First-principles data

Task: estimate the HSE06 result for the (100) surface of Ba3P3N7 (space group P2/c) (ending in half a plane of Ba over N, from the bulk band edges).
Answer: surface electron affinity χ -0.76 eV